DFT-LDA predicts that ZrMoSe3Te in P3m1 (under an applied pressure of 4 GPa) has a density of states N(E) averaged over approximately EF ± 0.2 eV of 0.504 states/eV per atom.